| Compound | Space group | Theory | Result |
|---|---|---|---|
| RuTiScO6 | P-31c | DFT (r2SCAN) | rigidity modulus 89.9 GPa; Young modulus 232 GPa; negative ratio of transverse to axial strain 0.29; mass per unit volume 4.82 g/cm3; bulk modulus 181 GPa; universal anisotropy index A^U 0.27 |
| Ru3Ba2O8 | C2/m | DFT (r2SCAN) | largest atomic magnetic moment 1.01 μB; saturation magnetic polarisation J_s 0.00 T |
| SrAu2Ga3 | C2/m | DFT (r2SCAN) | density of states at the Fermi energy 0.38 per eV per atom |
| Cu3Ta4 | P6/mmm | DFT (r2SCAN) | rigidity modulus 95.0 GPa; Young modulus 246 GPa; negative ratio of transverse to axial strain 0.30; mass per unit volume 14.3 g/cm3; bulk modulus 201 GPa; universal anisotropy index A^U 0.23 |